Calculated properties

* P-3m1 CaMg2Bi2(0001) on P-3m1 HfS2(0001): r²SCAN+rVV10 with HSE06 band edges valence offset (film less substrate) 2.13 eV, conduction offset (film less substrate) 0.854 eV
* Ca4NiO6 (space group R-3c), N on O's site: HSE06 transition level above valence band (+1/0) 1.02 eV, transition level below conduction band (+1/0) 2.02 eV, transition level above valence band (0/-1) 2.42 eV, transition level below conduction band (0/-1) 0.62 eV
* Y2In2SeS3 (space group P3m1): r²SCAN+rVV10 and r²SCAN largest longitudinal e 1.13 C/m², largest longitudinal d 11.6 pC/N, largest shear d 8.2 pC/N, size of hydrostatic d 15.8 pC/N, largest longitudinal g 25.2 mV m/N, largest thickness coupling k2 3.2 %
* NaHg2InS4 (space group I-42m): r²SCAN+rVV10 quadrupole coupling size (In) 4.13 MHz, highest NQR line (In) 0.688 MHz, field gradient Vzz (S) -10.3 ×10²¹ V/m², field gradient's asymmetry (S) 0.01, quadrupole coupling size (S) 17.3 MHz, highest NQR line (S) 8.64 MHz
* Mg2Sn(111) (Fm-3m)/CuGaS2(101) (I-42d) stack, fit 2: r²SCAN+rVV10 with HSE06 band edges valence offset (film less substrate) 1.40 eV, conduction offset (film less substrate) -0.747 eV
* Sr2Bi (space group I4/mmm): r²SCAN+rVV10 thermal expansion at 300 K (a) 22.0 ppm/K, thermal expansion at 300 K (b) 22.0 ppm/K, thermal expansion at 300 K (c) 12.9 ppm/K
* Au3In4Bi3(11-20) (space group P3m1), 6.7 Å film: r²SCAN mean distance to the nearest neighbour 2.786 Å, distance between the film's outermost nuclei 5.281 Å, shortest distance between two atoms 2.649 Å
* YHfF7 (space group P21): r²SCAN strongest Raman line 647 cm-1, strongest Raman line percent of area 23, strongest Raman line efficiency 9.5 ×10⁻⁹ per cm per sr, total Raman efficiency 40 ×10⁻⁹ per cm per sr, mean electronic permittivity 2.19
* Ba2MnAlS5 (space group Cmc21): r²SCAN+rVV10 shifted to the HSE06 gap refractive index at long wavelengths 2.48, electronic permittivity 6.13, refractive index at 589 nm 2.55, birefringence at long wavelengths 0.171, birefringence at 589 nm 0.135, onset of direct absorption at 1 per μm 0.81 eV
* TiFe4Ni15 (space group P4/mmm): r²SCAN volume 11.0 Å³ per atom
* Zr3MnO (space group Pm-3m): r²SCAN density 6.500 g/cm³, mean distance to the nearest neighbour 2.409 Å, lattice constant a 4.449 Å, mean distance from the Mn site to its 12 nearest neighbours 3.146 Å
* Ba2LuZrHO5 (space group Cm): r²SCAN+U ΔSCF, scaled to measurement estimated energy of Ce³⁺'s lowest 4f-5d absorption 2.27 eV
* La2Ni4PtSb3 (space group P-4m2): r²SCAN states at the Fermi level per eV per atom of its element (La 5d) 0.62, states at the Fermi level per eV per atom of its element (La 4f) 0.10, states at the Fermi level per eV per atom of its element (Ni 3d) 0.78, states at the Fermi level per eV per atom of its element (Pt 5d) 0.60, states at the Fermi level per eV per atom of its element (Sb 5s) 0.026, states at the Fermi level per eV per atom of its element (Sb 5p) 0.39
* BiCrSnO6 (space group P42nm): r²SCAN+U energy above hull 82 meV/atom, density 7.37 g/cm³, formation energy with spin-orbit coupling -1.651 eV/atom
* AgCu2F6 (space group P21/c): r²SCAN (remark: without LO-TO splitting) highest zone-center phonon frequency 526 cm⁻¹
* WSi (space group P4/nmm): LDA density of states within about 0.2 eV of the Fermi level 0.240 states/eV per atom, mean Fermi velocity 5.001 10⁵ m/s